First-principles data

With r2SCAN meta-GGA, we obtain for ScNiSn in No. 189 a ⟨q_Bader⟩(Sc) of 1.53 e, a ⟨q_Bader⟩(Ni) of -1.07 e and a ⟨q_Bader⟩(Sn) of -0.46 e.
Calculations on La2MgHfO6 in P21/c with r2SCAN meta-GGA yield an electron effective mass along b of 2.5 mₑ, an electron effective mass at 16° from the normal to the ab plane of 5.1 mₑ and an electron effective mass at 16° from the a axis of 10 mₑ.
Calculations on SrLaAu2 in No. 123 with r2SCAN meta-GGA yield a ⟨q_Bader⟩(Sr) of 1.36 e, a ⟨q_Bader⟩(La) of 1.48 e and a ⟨q_Bader⟩(Au) of -1.42 e.
With r2SCAN+rVV10, we obtain for amorphous Al65P24B11 oxide (remark: a learned potential made the glass) a k_min(300 K) in the Cahill-Pohl model of 1.2 W/(m·K), a κ_min (Cahill-Pohl, high-T limit) of 1.5 W/(m·K), a longitudinal sound velocity of 6.65 km s⁻¹ and a shear wave speed of 3.75 km s⁻¹.
With r2SCAN+rVV10 shifted to the HSE06 gap, we obtain for K2ZrAs2S6 in No. 147 a real part of the refractive index at 589 nm with the electric field perpendicular to c of 3.00 and a refractive index for 589 nm light polarised parallel to the c-axis of 2.38.
Calculations on LuInO3 in No. 185 with r2SCAN meta-GGA yield a bulk modulus B_0 of 166 GPa.
Calculations on V4Mn2C5 in No. 12 with r2SCAN meta-GGA yield a D_calc of 5.86 g/cm^3, an energy relative to competing phases of 69 meV atom⁻¹, a cohesive energy of 6.14 eV/atom and an electronic density of states at the Fermi level N(E_F) of 0.32 per eV per atom.
Calculations on Cd4Zn3S6Se in No. 160 (at 3 GPa) with HSE06 hybrid DFT yield a lowest Γ-point phonon frequency excluding acoustic modes (imaginary reported as negative) of 23.87 1/cm.
With r2SCAN+rVV10 with HSE06 band edges, we obtain for P6/mmm LaGa2(10-12) on P63/mmc SrIn2P2(10-10) (remark: this method failed a lab check: a barrier's change between two metals on one substrate) an E_c − E_F at the interface of 0.86 eV and an E_F − E_v at the interface of 0.14 eV.
With r2SCAN meta-GGA, we obtain for Y2Mg3Ga2 in No. 12 an unscreened free-electron (Drude) plasma energy of 3.70 eV, a minimum Drude plasma frequency over polarization directions of 2.99 eV, a lowest plasmon energy of 12.78 eV, a plasmonic quality factor −ε_1/ε_2 at 633 nm of 0.25, a solar absorptivity of the opaque material of 40 % and a daylight transmission at 10 nm thickness of 30 %.
With r2SCAN+rVV10, we obtain for Cs3CeNd2S6 in No. 12 (remark: 4f levels left out) an energy above the convex hull of 2 meV atom⁻¹, a D_calc of 4.54 g/cm^3 and a M_tot (excl. Nd 4f) of 1 μB per formula unit.
Calculations on W on Ti's site in amorphous SrTiO3 (mean over sites) with HSE06 hybrid DFT (remark: this method missed its lab check; a learned potential made the glass) yield an E_vert(+2→+1) referenced to the valence band maximum of 4.31 eV, a vertical transition level (+2 → +1), depth below the conduction band minimum of 0.45 eV, an E_vert(+1→+2) referenced to the valence band maximum of 1.99 eV, a vertical transition level (+1 → +2), depth below the conduction band minimum of 2.81 eV, an E_vert(0→+1) referenced to the valence band maximum of 2.41 eV and a vertical transition level (0 → +1), depth below the conduction band minimum of 2.39 eV.
Calculations on a (0 1 0)-oriented Ge3O4 surface in No. 55 (Ge termination above O and O) with r2SCAN meta-GGA yield an E_surf of 0.19 J/m².
Calculations on amorphous Ca0.6Y0.4O1.2 on GaN with r2SCAN meta-GGA (remark: a learned potential made the glass) yield a gate insulator density ρ_ins of 3.628 g/cm^3 and an insulator's high-frequency relative permittivity ε_∞ of 3.390.
Calculations on electrons in PbZrO3 in No. 99 with HSE06 + SOC yield a Seebeck coefficient α for a doping density of 1e+18/cm³ at 300 K of -367 uV/K, a Seebeck coefficient α for a doping density of 1e+19/cm³ at 300 K of -179 uV/K and a Seebeck coefficient α for a doping density of 1e+20/cm³ at 300 K of -51 uV/K.
With r2SCAN meta-GGA, we obtain for ZrRhIrIn in No. 119 a volume per atom of 17.0 Å3/atom.